With r2SCAN meta-GGA, we obtain for IrYGe (#62) a n(Ge 4p) per atom summed over filled states of 2.9 and a DOS-weighted average of E − EF over occupied Ge 4p states of -3.60 eV.

With r2SCAN meta-GGA, we obtain for In2Ba3O6 (#139) a n(Ba 5p) per atom summed over filled states of 5.9, an occupied Ba 5p band centre relative to the VBM of -10.86 eV, a n(In 5s) per atom summed over filled states of 0.6, an occupied In 5s band centre relative to the VBM of -4.89 eV, a n(In 5p) per atom summed over filled states of 0.8 and an occupied In 5p band centre relative to the VBM of -2.77 eV.

Calculations on TlPuO5As (#15) with r²SCAN+U yield a n(Pu 5f) per atom summed over filled states of 4.8, an occupied Pu 5f band centre relative to the VBM of -1.32 eV, a n(As 4s) per atom summed over filled states of 0.5, an occupied As 4s band centre relative to the VBM of -9.04 eV, a n(As 4p) per atom summed over filled states of 1.2 and an occupied As 4p band centre relative to the VBM of -5.54 eV.

Calculations on Mo2TaO6 (#102) with r²SCAN+U yield a n(Ta 5d) per atom summed over filled states of 2.3, an occupied Ta 5d band centre relative to the VBM of -5.61 eV, a n(Mo 4d) per atom summed over filled states of 3.9, an occupied Mo 4d band centre relative to the VBM of -3.53 eV, a n(O 2p) per atom summed over filled states of 4.9 and an occupied O 2p band centre relative to the VBM of -4.41 eV.

With r2SCAN meta-GGA, we obtain for Al3Au2IrZr2Hf (#38) a n(Hf 5d) per atom summed over filled states of 3.0, a DOS-weighted average of E − EF over occupied Hf 5d states of -2.46 eV, a n(Zr 4d) per atom summed over filled states of 3.0, a DOS-weighted average of E − EF over occupied Zr 4d states of -2.20 eV, a n(Ir 5d) per atom summed over filled states of 8.0 and a DOS-weighted average of E − EF over occupied Ir 5d states of -3.34 eV.

Calculations on NiSr2Si3 (#25) with r2SCAN meta-GGA yield a n(Ni 3d) per atom summed over filled states of 9.0, a DOS-weighted average of E − EF over occupied Ni 3d states of -1.83 eV, a n(Si 3p) per atom summed over filled states of 3.4 and a DOS-weighted average of E − EF over occupied Si 3p states of -2.93 eV.

With r²SCAN+U, we obtain for CoCuTl2F6 (#139) a n(Co 3d) per atom summed over filled states of 7.1, an occupied Co 3d band centre relative to the VBM of -2.91 eV, a n(F 2p) per atom summed over filled states of 5.7 and an occupied F 2p band centre relative to the VBM of -4.18 eV.

With r²SCAN+rVV10, we obtain for In2Te3 (indium sesquitelluride) (#9) a n(In 5s) per atom summed over filled states of 1.1, an occupied In 5s band centre relative to the VBM of -6.21 eV, a n(In 5p) per atom summed over filled states of 1.7, a n(Te 5s) per atom summed over filled states of 1.7, an occupied Te 5s band centre relative to the VBM of -11.02 eV and a n(Te 5p) per atom summed over filled states of 4.3.

Calculations on Pd6PtIn2 (Fmmm) with r2SCAN meta-GGA yield a n(In 5p) per atom summed over filled states of 2.0 and a DOS-weighted average of E − EF over occupied In 5p states of -3.97 eV.

With r2SCAN meta-GGA, we obtain for UNa2Te2O10 (#12) a n(Te 5p) per atom summed over filled states of 1.3, an occupied Te 5p band centre relative to the VBM of -5.17 eV, a n(O 2p) per atom summed over filled states of 4.8 and an occupied O 2p band centre relative to the VBM of -2.22 eV.

With r²SCAN+rVV10, we obtain for Rb3PbCe2S6 (C2/m) a n(Ce 4f) per atom summed over filled states of 1.1, a DOS-weighted average of E − EF over occupied Ce 4f states of -0.80 eV, a n(S 3p) per atom summed over filled states of 4.8 and a DOS-weighted average of E − EF over occupied S 3p states of -2.31 eV.

With r2SCAN meta-GGA, we obtain for NpTh3N6 (#148) a n(Np 5f) per atom summed over filled states of 3.8, an occupied Np 5f band centre relative to the VBM of -1.03 eV, a n(N 2p) per atom summed over filled states of 3.8 and an occupied N 2p band centre relative to the VBM of -1.84 eV.

Calculations on CuDyBaTe3 (#63) with r²SCAN+rVV10 yield a n(Ba 5p) per atom summed over filled states of 6.0, an occupied Ba 5p band centre relative to the VBM of -13.72 eV, a n(Dy 5d) per atom summed over filled states of 2.0, a n(Cu 3d) per atom summed over filled states of 9.8, an occupied Cu 3d band centre relative to the VBM of -2.21 eV and a n(Te 5s) per atom summed over filled states of 1.8.

Calculations on BaCa3Ag2 (C2/m) with r2SCAN meta-GGA yield a n(Ba 5p) per atom summed over filled states of 6.0, a DOS-weighted average of E − EF over occupied Ba 5p states of -14.28 eV, a n(Ag 4d) per atom summed over filled states of 9.9 and a DOS-weighted average of E − EF over occupied Ag 4d states of -5.00 eV.

With r²SCAN+rVV10, we obtain for C8H5BrO3 (#14) a n(Br 4p) per atom summed over filled states of 5.0 and an occupied Br 4p band centre relative to the VBM of -2.04 eV.

Calculations on PbCa2GeCl8 (#10) with r²SCAN+rVV10 yield a n(Cl 3p) per atom summed over filled states of 5.6 and an occupied Cl 3p band centre relative to the VBM of -2.24 eV.

Calculations on bulk Janus 3R-molybdenum sulfoselenide with r²SCAN+rVV10 yield a n(Mo 4d) per atom summed over filled states of 5.2, an occupied Mo 4d band centre relative to the VBM of -3.39 eV, a n(Se 4p) per atom summed over filled states of 4.2, an occupied Se 4p band centre relative to the VBM of -3.73 eV, a n(S 3p) per atom summed over filled states of 4.3 and an occupied S 3p band centre relative to the VBM of -3.89 eV.

Calculations on K2SnF6·H2O (#70) with r2SCAN meta-GGA yield a n(O 2p) per atom summed over filled states of 5.0, an occupied O 2p band centre relative to the VBM of -2.15 eV, a n(H 1s) per atom summed over filled states of 0.4, an occupied H 1s band centre relative to the VBM of -5.79 eV, a n(F 2p) per atom summed over filled states of 5.7 and an occupied F 2p band centre relative to the VBM of -2.29 eV.

With r²SCAN+rVV10, we obtain for PaK3Se8 (#121) a n(K 3p) per atom summed over filled states of 6.0, an occupied K 3p band centre relative to the VBM of -13.83 eV, a n(Pa 6d) per atom summed over filled states of 2.8, a n(Pa 5f) per atom summed over filled states of 1.7, an occupied Pa 5f band centre relative to the VBM of -1.52 eV and a n(Se 4p) per atom summed over filled states of 4.4.

Calculations on Sc4Ir2Pt (R-3m) with r2SCAN meta-GGA yield a n(Sc 3d) per atom summed over filled states of 1.8, a DOS-weighted average of E − EF over occupied Sc 3d states of -2.36 eV, a n(Ir 5d) per atom summed over filled states of 8.2, a DOS-weighted average of E − EF over occupied Ir 5d states of -2.76 eV, a n(Pt 5d) per atom summed over filled states of 9.0 and a DOS-weighted average of E − EF over occupied Pt 5d states of -3.87 eV.

With r2SCAN meta-GGA, we obtain for Zr6CuN4 (#63) a n(Cu 3d) per atom summed over filled states of 9.6, a DOS-weighted average of E − EF over occupied Cu 3d states of -3.63 eV, a n(Zr 4d) per atom summed over filled states of 2.7, a DOS-weighted average of E − EF over occupied Zr 4d states of -3.03 eV, a n(N 2p) per atom summed over filled states of 4.1 and a DOS-weighted average of E − EF over occupied N 2p states of -5.13 eV.

Calculations on FeCeBr6 (#162) with r²SCAN+U+rVV10 yield a n(Ce 5d) per atom summed over filled states of 2.1, a n(Ce 4f) per atom summed over filled states of 1.0, an occupied Ce 4f band centre relative to the VBM of -0.78 eV, a n(Fe 3d) per atom summed over filled states of 6.2, an occupied Fe 3d band centre relative to the VBM of -3.67 eV and a n(Br 4p) per atom summed over filled states of 5.3.

With r2SCAN meta-GGA, we obtain for NiSi2P3 (#44) a n(Ni 3d) per atom summed over filled states of 8.9, a DOS-weighted average of E − EF over occupied Ni 3d states of -2.00 eV, a n(Si 3p) per atom summed over filled states of 2.5, a n(P 3p) per atom summed over filled states of 3.7 and a DOS-weighted average of E − EF over occupied P 3p states of -4.46 eV.

With r2SCAN meta-GGA, we obtain for GaNaTeO5 (#15) a n(Te 5p) per atom summed over filled states of 1.2, an occupied Te 5p band centre relative to the VBM of -5.47 eV, a n(O 2p) per atom summed over filled states of 5.0 and an occupied O 2p band centre relative to the VBM of -2.22 eV.

Calculations on ordered CaAuGa0.5Al1.5 (#8) with r2SCAN meta-GGA yield a n(Au 5d) per atom summed over filled states of 9.6, a DOS-weighted average of E − EF over occupied Au 5d states of -5.60 eV, a n(Ga 4s) per atom summed over filled states of 1.3, a DOS-weighted average of E − EF over occupied Ga 4s states of -6.38 eV, a n(Ga 4p) per atom summed over filled states of 2.6 and a DOS-weighted average of E − EF over occupied Ga 4p states of -2.82 eV.

With r2SCAN meta-GGA, we obtain for La3Zn11 (Immm) a n(La 5d) per atom summed over filled states of 3.1, a DOS-weighted average of E − EF over occupied La 5d states of -2.11 eV, a n(La 4f) per atom summed over filled states of 0.2, a DOS-weighted average of E − EF over occupied La 4f states of -1.38 eV, a n(Zn 3d) per atom summed over filled states of 10 and a DOS-weighted average of E − EF over occupied Zn 3d states of -7.39 eV.

With r²SCAN+U, we obtain for InTi2P3O12 (#167) a n(P 3p) per atom summed over filled states of 1.0, an occupied P 3p band centre relative to the VBM of -6.29 eV, a n(O 2p) per atom summed over filled states of 5.0 and an occupied O 2p band centre relative to the VBM of -3.97 eV.

Calculations on YSc2CuAl3Ge2 (Amm2) with r2SCAN meta-GGA yield a n(Y 4d) per atom summed over filled states of 2.3, a DOS-weighted average of E − EF over occupied Y 4d states of -2.70 eV, a n(Sc 3d) per atom summed over filled states of 1.9, a DOS-weighted average of E − EF over occupied Sc 3d states of -2.11 eV, a n(Cu 3d) per atom summed over filled states of 9.7 and a DOS-weighted average of E − EF over occupied Cu 3d states of -4.09 eV.

With r²SCAN+rVV10, we obtain for Tl2CdU2Se6 (C2/m) a n(Tl 6s) per atom summed over filled states of 1.9, a DOS-weighted average of E − EF over occupied Tl 6s states of -5.08 eV, a n(Tl 6p) per atom summed over filled states of 0.9, a n(Cd 4d) per atom summed over filled states of 10, a DOS-weighted average of E − EF over occupied Cd 4d states of -9.08 eV and a n(U 6d) per atom summed over filled states of 2.4.

Calculations on Ir7La3Ge2 (#166) with r2SCAN meta-GGA yield a n(La 5d) per atom summed over filled states of 2.2, a DOS-weighted average of E − EF over occupied La 5d states of -2.98 eV, a n(La 4f) per atom summed over filled states of 0.2, a DOS-weighted average of E − EF over occupied La 4f states of -2.08 eV, a n(Ir 5d) per atom summed over filled states of 8.0 and a DOS-weighted average of E − EF over occupied Ir 5d states of -2.94 eV.

Calculations on CrSbO4 (chromium antimonate) (#65) with r²SCAN+U yield a n(O 2p) per atom summed over filled states of 5.0 and an occupied O 2p band centre relative to the VBM of -3.87 eV.

Calculations on Y3La2S4 (#12) with r2SCAN meta-GGA yield a n(La 5d) per atom summed over filled states of 2.2, a DOS-weighted average of E − EF over occupied La 5d states of -2.22 eV, a n(La 4f) per atom summed over filled states of 0.2, a DOS-weighted average of E − EF over occupied La 4f states of -2.15 eV, a n(Y 4d) per atom summed over filled states of 2.1 and a n(S 3p) per atom summed over filled states of 4.6.